DFT results

Crystal & Space group & Method & Unit cell volume (hexagonal axes, Z = 3) [Å³] & Volume per atom [Å³] \\
\hline
Sc2YAl2N5 & R3m & PET-OMat-S+D3(BJ) (machine-learned potential) & 318.8 & 10.62 \\